DFT results

Calculations on TlAgFeCl5 [C2/c, no. 15] with r2SCAN+U+rVV10 yield a mean Bader effective charge QB of Tl of 0.79 e, a mean Bader effective charge QB of Ag of 0.63 e, a mean Bader effective charge QB of Fe of 1.59 e and a mean Bader effective charge QB of Cl of -0.60 e.

Calculations on PtCuGa [C2/m, no. 12] with DFT (r2SCAN) yield a mean Bader effective charge QB of Pt of -0.81 e, a mean Bader effective charge QB of Cu of 0.20 e and a mean Bader effective charge QB of Ga of 0.61 e.

With DFT (r2SCAN), we obtain for TaMo6 [C2/m, no. 12] a mean Bader effective charge QB of Ta of 0.61 e and a mean Bader effective charge QB of Mo of -0.10 e.

With DFT (r2SCAN), we obtain for La3CoInS7 [P63, no. 173] a mean Bader effective charge QB of La of 1.96 e, a mean Bader effective charge QB of Co of 0.95 e, a mean Bader effective charge QB of In of 1.32 e and a mean Bader effective charge QB of S of -1.16 e.